Simulation summary

When Au2Sn4Y3 [C2/m, No. 12] is calculated with r²SCAN, the unscreened plasma energy of free electrons is 3.28 eV, the least unscreened plasma energy over polarisations is 2.84 eV, the lowest plasmon is 13.04 eV, the sunlight absorbed by an opaque piece is 47 %, the daylight through a 10 nm film is 26 % and the width of hyperbolic range is 0.00 eV.